DFT results

In3Ga4PAs6 (Cm)
functional: r2SCAN meta-GGA
atomic volume: 25 Å³/atom

CsPu(PO4)2 (P-3)
functional: r2SCAN meta-GGA
atomic volume: 17 Å³/atom

Cl5Cs2HgNa (#36)
functional: r2SCAN+rVV10
atomic volume: 32 Å³/atom

CuInAl3GaO8 (R3m)
functional: PBEsol0
atomic volume: 10 Å³/atom

La4CoIn (C2/m)
functional: DFT-LDA
atomic volume: 27 Å³/atom

Bi4Sc5Se (#71)
functional: DFT (PBEsol)
atomic volume: 25 Å³/atom

S6Sc5 (#12)
functional: r2SCAN meta-GGA
atomic volume: 19 Å³/atom

MoS8TaVZr (#25)
functional: rVV10
atomic volume: 20 Å³/atom